First-principles data

When PtAs (P63/mmc) is calculated with DFT (r2SCAN), the theoretical band gap is 0.00 eV. We ran r2SCAN+rVV10 on Hg3Se2Cl2 (I213) and found that its theoretical least direct gap is 2.29 eV and its theoretical band gap with spin-orbit coupling is 2.20 eV. Experiment gives Hg3Se2Cl2 (I213) a band gap of 3.2 eV. We ran hybrid DFT (HSE06) on Hf2Pd3Ag (P4mm) (+1% uniaxial deformation along [001]) and found that its volume is 17.4 Å³/atom. We ran r2SCAN shifted to the HSE06 gap on Zn3MnS4 (P3m1) and found that its refractive index at 589 nm (across c) is 2.39 and its refractive index at 589 nm (along c) is 2.38. We ran r2SCAN with HSE06 band edges on a Tb substitutional on Mg (Tb_Mg) in beta-MgMoO4 (Wyckoff position 4i (0.2, 0, 0.36)) (remark: further charges may be stable) and found that its zero phonon line (hole capture at charge 0) is 3.56 eV, its relaxation energy (hole capture at charge 0) is 1.14 eV, its mean phonon energy (hole capture at charge 0) is 83 meV, its lower bound on the Huang Rhys factor (hole capture at charge 0) is 13.7, its classical barrier to nonradiative capture (hole capture at charge 0) is 1.30 eV and its emission peak if radiative (hole capture at charge 0) is 2.43 eV. We ran hybrid DFT (HSE06) on Cs2SrCdCl6 (Fm-3m) and found that its volume is 33.0 Å³/atom. When chalcopyrite MgSiAs2 (I-42d) (temperature: 300) is calculated with Boltzmann equation in PBEsol, the mean lattice thermal conductivity at 300 K by the Boltzmann equation in PBEsol is 11.45 W/(m K), the lattice thermal conductivity in its worst direction at 300 K by the Boltzmann equation in PBEsol is 10.83 W/(m K), the ratio of the best direction's lattice thermal conductivity to the worst's at 300 K by the Boltzmann equation in PBEsol is 1.09, the mean width of the phonons, as a share of their frequency, at 300 K by the Boltzmann equation in PBEsol is 0.71 % and the share of the lattice thermal conductivity that is tunnelling between modes at 300 K by the Boltzmann equation in PBEsol is 1.12 %. We ran r2SCAN, against HSE06's band edges on substitutional Mn (Mn_Si) in diamond cubic Si (Fd-3m) and found that its defect's donor level, below the conduction-band bottom is 0.86 eV, its defect's acceptor level, above the valence-band top is 0.83 eV and its defect's deepest level, from the nearer band edge is 0.31 eV. When NiCu (P3m1) (P = 2 GPa) is calculated with MACE-MPA-0 (machine-learned potential), the volume is 11.2 Å³/atom. We ran DFT (r2SCAN) on Y2RhIrAl (Imm2) and found that its plasma energy (a) is 4.9 eV, its plasma energy (b) is 2.7 eV and its plasma energy (c) is 2.4 eV. We ran DFT (r2SCAN) on Ca2Y (P-3m1) and found that its width of hyperbolic range is 0.00 eV and its mean interband ε2 from 800 to 2500 nm is 29. When negative charge carriers (e⁻) in Ba3AlP3 (Cmce) is calculated with r2SCAN + spin-orbit coupling (remark: The undoped crystal's own electrons and holes change the coefficient by 10 μV/K or more up to 10¹⁸ per cm³ at 900 K, and the second set's often at heavier doping and lower temperature too. Those values hang on the gap, and on giving electrons and holes the same relaxation time. r2SCAN usually makes a gap too narrow. HSE06 gives these bands a gap of 1.31 eV), the highest power factor over relaxation time (300 K) is 3.8 ×10¹⁰ W/(m K² s), the highest power factor over relaxation time (600 K) is 9.8 ×10¹⁰ W/(m K² s) and the highest power factor over relaxation time (900 K) is 16 ×10¹⁰ W/(m K² s). When hole transport in CdSnSbAs (I212121) is calculated with HSE06 + spin-orbit coupling, the highest power factor over relaxation time (300 K) is 4.1 ×10¹⁰ W/(m K² s), the highest power factor over relaxation time (600 K) is 15 ×10¹⁰ W/(m K² s) and the highest power factor over relaxation time (900 K) is 31 ×10¹⁰ W/(m K² s). We ran PET-MAD-S 1.6 (machine-learned potential) on LiAgAl2S4 (I-4) (on the lattice of LiAgAl2Se4) and found that its lowest optical phonon at the zone centre (negative if imaginary) is 53.96 cm⁻¹. We ran hybrid DFT (HSE06) on the As-As pair (As_Te–As_Te) in cubic CdTe (remark: a lower state of As_Te–As_Te(+1) may be missing; the host may rearrange around As_Te(+1)) and found that its binding energy (positive if they attract) (As_Te(0) + As_Te(+1) → As_Te–As_Te(+1)) is 0.81 eV. We ran DFT (r2SCAN) on CoPtO2 delafossite and found that its plasma energy is 4.8 eV, its root mean square Fermi speed is 1.05 ×10⁶ m/s, its coupling weighted logarithmic mean phonon energy is 16 meV, its coupling weighted root mean square phonon energy is 20 meV, its lambda times mean square phonon energy is 26 meV² and its phonon energy below which half of lambda lies is 15 meV. When Er3Pd8Sb4 (Fm-3m) is calculated with r2SCAN, with independent particles, the film's extinction coefficient k at 365 nm is 2.22 and the film's refractive index n at 365 nm is 2.45. When C6H9IO4 (P212121) is calculated with r2SCAN+rVV10, the electrons per atom (filled shells, C 2p) is 2.6, the band centre from the valence band top (filled shells, C 2p) is -5.55 eV, the electrons per atom (filled shells, H 1s) is 0.6, the band centre from the valence band top (filled shells, H 1s) is -5.63 eV, the electrons per atom (filled shells, O 2p) is 4.6 and the band centre from the valence band top (filled shells, O 2p) is -3.86 eV. When RhGeSb (P21/c) is calculated with DFT (r2SCAN), the field gradient Vzz (Sb) is -10.8 ×10²¹ V/m², the field gradient's asymmetry (Sb) is 0.62, the quadrupole coupling size (Sb) is 142 MHz and the highest NQR line (Sb) is 40.1 MHz. When La3(BO3)S3 (P-1) is calculated with DFT (r2SCAN), the distance to the next valence band is 0.13 eV. We ran r2SCAN+rVV10 shifted to the HSE06 gap on CsCdCmTe3 (Cmcm) and found that its theoretical onset above band gap is 0.18 eV, its onset of direct absorption at 10 per μm is 2.76 eV, its direct absorption at 589 nm is 0.00 per μm and its efficiency of an ideal solar cell 0.5 μm thick by direct absorption is 12.2 %. When Ga2AlPAs2 (Cm) is calculated with PET-OMAD-S (machine-learned potential), the bulk modulus is 70 GPa. We ran DFT (r2SCAN) on Zr5Al2C3 (R-3m) and found that its formation energy is -0.86 eV/atom. We ran hybrid DFT (HSE06) on ZnMnSe2 (P3m1) and found that its theoretical band gap is 2.57 eV.